alpha-Sr2VO4 (space group I4/mmm) by DFT (PBE) → volume of the unit cell 186.7 Å³, number of formula units Z 2
HfZr2Ru4Ge2Si2 (space group Immm, no. 71) by PET-OMat-S (machine-learned potential) → volume of the unit cell (22 atoms) 356.3 Å³, volume per atom 16.20 Å³
LiTaNb2O8 (space group Cm, no. 8) by SevenNet-0 (machine-learned potential) → volume of the unit cell 333.7 Å³, number of atoms in the cell 24
rhombohedral perovskite BiAlO3 by DFT (PBEsol) → volume of the unit cell (hexagonal axes) 329.9 Å³, number of atoms in the cell 30, volume per atom 11.00 Å³
LiNi5Zn2GeAs (space group R3m, no. 160) by r2SCAN+rVV10 → volume of the unit cell (hexagonal axes, 30 atoms) 344.7 Å³
Ba2SrAg (space group Pnma, no. 62) by DFT (r2SCAN) → volume of the unit cell (16 atoms) 765.9 Å³
InB3N3As (space group Pmm2, no. 25) by PBE+D3(BJ) → volume of the unit cell (Z = 1) 149.3 Å³
GaAlTe2Se (space group Cc) by DFT (PBEsol) → volume of the unit cell 583.3 Å³, number of formula units Z 4
NaAlSe2S (space group Cm, no. 8) by hybrid DFT (HSE06) → volume of the unit cell 243.0 Å³, number of atoms in the cell 10
Hg5Cu (space group P4/mmm, no. 123) by hybrid DFT (HSE06) → volume of the unit cell 134.5 Å³, number of atoms in the cell 6
Bi2Te2O7 (space group C2/m) by r2SCAN+rVV10 → volume of the unit cell 354.7 Å³, number of formula units Z 2
CaPtAl4 (space group Pmma, no. 51) by DFT (r2SCAN) → volume of the unit cell (12 atoms) 224.3 Å³, volume per atom 18.69 Å³
CuAuIn (space group Imma) by OFR2 → volume of the unit cell (Z = 4) 225.1 Å³
Li2TlBi (space group Fm-3m, no. 225) by r2SCAN+rVV10 → volume of the unit cell (16 atoms) 358.4 Å³, volume per atom 22.40 Å³
CsCr5Te4S4 (space group C2/m, no. 12) by DFT (PBE) → volume of the unit cell (28 atoms) 656.3 Å³, volume per atom 23.44 Å³
CsBe6Si9P15 (space group C2/m, no. 12) by r2SCAN+rVV10 → volume of the unit cell (124 atoms) 2252 Å³, volume per atom 18.16 Å³
Rb2KYBr6 (space group P21/c) by r2SCAN+rVV10 → volume of the unit cell 730.0 Å³, number of formula units Z 2, volume per atom 36.50 Å³
HfFe2Sn3 (space group Cmmm) by PET-OMat-S (machine-learned potential) → volume of the unit cell 241.3 Å³, number of formula units Z 2
Rh2NiCu5 (space group C2/m, no. 12) by PET-OMat-S (machine-learned potential) → volume of the unit cell 200.1 Å³, number of formula units Z 2
Mg2GaSi (space group Amm2, no. 38) by DFT (r2SCAN) → volume of the unit cell 153.4 Å³, number of formula units Z 2
SrNbO2 (space group P-1) by DFT (r2SCAN) → volume of the unit cell (Z = 16) 1025 Å³, volume per atom 16.02 Å³
MoN (molybdenum mononitride) (space group Pnma, no. 62) by MS2 → volume of the unit cell 80.09 Å³, number of atoms in the cell 8, volume per atom 10.01 Å³
K2MnFeF6 (space group P21/m, no. 11) by PBE+U → volume of the unit cell (Z = 2) 300.0 Å³, volume per atom 15.00 Å³
Zn2NiTa2O8 (space group C2/c, no. 15) by r2SCAN+U → volume of the unit cell 576.2 Å³, number of formula units Z 4, volume per atom 11.08 Å³
TiRh (space group Cmmm, no. 65) by DFT (PBEsol) → volume of the unit cell 115.4 Å³, number of formula units Z 4, volume per atom 14.42 Å³
SrMgAgAl2 (space group Imm2, no. 44) by TPSS → volume of the unit cell (Z = 2) 233.2 Å³
Cd2Mg2SeTe3 (space group R3m) by vdW-DF-cx → volume of the unit cell (hexagonal axes) 792.8 Å³, number of atoms in the cell 24, volume per atom 33.03 Å³
MgO (magnesium oxide) by DFT (PBEsol) → volume of the unit cell (8 atoms) 74.61 Å³, volume per atom 9.326 Å³
NiCu5 (space group Cmmm, no. 65) by DFT (PBEsol) → volume of the unit cell 133.4 Å³, number of formula units Z 2, volume per atom 11.11 Å³
Cu4BN2Cl (space group P4/mmm, no. 123) by DFT (PBEsol) → volume of the unit cell 94.43 Å³, number of formula units Z 1, volume per atom 11.80 Å³
InAlO3 (space group R3c) by DFT (PBE) → volume of the unit cell (hexagonal axes, Z = 6) 316.1 Å³
AgWF8 (space group P63mc, no. 186) by r2SCAN+U+rVV10 → volume of the unit cell (20 atoms) 274.6 Å³, volume per atom 13.73 Å³